{"compound": "AuPF6", "space_group": "C2/c", "method": "optB86b-vdW", "remark": "doubtful: it includes the strain energy of another functional's geometry", "energy per atom referenced to the Fm-3m structure [meV/atom]": -71.29}
{"compound": "IrTi7", "space_group": "I4/mmm", "method": "vdW-DF", "remark": "doubtful: it includes the strain energy of another functional's geometry", "energy per atom referenced to the Fm-3m structure [meV/atom]": -110.0}